DFT results

1. Sn<sub>2</sub>Rb<sub>2</sub>O<sub>3</sub> (Pnma): r2SCAN unit-cell volume 718.5 Å³, number of atoms in the cell 28
2. TlLiSb (F-43m): r2SCAN unit cell volume 294.7 Å³, number of formula units Z 4
3. Rb3AuI2 (I4/mmm): AM05 cell volume 595.2 Å³, number of atoms in the cell 12
4. ordered InP<sub>0.25</sub>As<sub>0.75</sub> (Pmm2): PBEsol cell volume V 222.8 Å³, number of atoms in the cell 8
5. HfSb<sub>2</sub> (I4/mmm): optB88-vdW unit-cell volume 144.0 Å³, number of atoms in the cell 6
6. ordered ZnS<sub>0.5</sub>Se<sub>0.5</sub> (P3m1): PET-OMat-S (machine-learned potential) conventional cell volume (12 atoms) 262.7 Å³
7. MoMgEu<sub>2</sub>O<sub>6</sub> (Fm-3m): PBE+U volume of the conventional unit cell (40 atoms) 505.6 Å³
8. SrCPH6I3 (Pm): r2SCAN unit cell volume 277.6 Å³, number of formula units Z 1
9. PdPtFe<sub>6</sub> (Fm-3m): PBEsol unit cell volume 395.6 Å³, number of atoms in the cell 32
10. GaCu<sub>2</sub>Ca<sub>2</sub> (Immm): r2SCAN unit cell volume (Z = 2) 205.0 Å³
11. Pb<sub>2</sub>TiBaO<sub>6</sub> (P4mm): PBEsol cell volume V (Z = 1) 145.1 Å³
12. Mg2SSe (P-4m2): PET-OMAD-S (machine-learned potential) unit cell volume (4 atoms) 97.14 Å³, volume per atom 24.29 Å³
13. Ge<sub>3</sub>C (R3m): PET-MAD-S 1.6 (machine-learned potential) unit cell volume (hexagonal axes, 12 atoms) 204.4 Å³
14. Ga2B4As3Bi3 (P3m1): PBEsol cell volume V (12 atoms) 239.4 Å³
15. GaPt<sub>2</sub>Ti (P6<sub>3</sub>/mmc): PET-OMat-S (machine-learned potential) unit cell volume (Z = 2) 131.4 Å³, volume per atom 16.42 Å³
16. Ga<sub>3</sub>Au<sub>4</sub>P<sub>3</sub> (P3m1): AM05 unit cell volume 185.7 Å³, number of formula units Z 1, volume per atom 18.57 Å³
17. Ag<sub>2</sub>Pt<sub>4</sub>Se<sub>5</sub>S (Cm): r2SCAN volume of the conventional unit cell 492.8 Å³, number of formula units Z 2
18. GaAg<sub>6</sub>In (P4/mmm): MS-PBEl volume of the conventional unit cell 140.1 Å³, number of formula units Z 1, volume per atom 17.51 Å³
19. Cd2As2O7 (P-1): rSCAN unit cell volume 303.2 Å³, number of formula units Z 2, volume per atom 13.78 Å³
20. NbY<sub>6</sub>O<sub>12</sub> (R-3): HSE06 volume of the conventional unit cell (hexagonal axes) 766.1 Å³, number of atoms in the cell 57
21. ordered Cd<sub>0.25</sub>Zn<sub>0.75</sub>S<sub>0.75</sub>Se<sub>0.25</sub> (Amm2): Stillinger-Weber (force field) volume of the conventional unit cell 349.0 Å³, number of atoms in the cell 16, volume per atom 21.81 Å³
22. ordered Hg<sub>0.2</sub>Zn<sub>0.8</sub>Te (I-4): PET-OMat-S (machine-learned potential) cell volume V 617.2 Å³, number of atoms in the cell 20, volume per atom 30.86 Å³
23. HfMoSb (I4/mmm): r2SCAN conventional cell volume (Z = 4) 253.3 Å³
24. CeK<sub>2</sub>S<sub>3</sub> (Cmmm): r2SCAN volume of the conventional unit cell (Z = 2) 359.4 Å³, volume per atom 29.95 Å³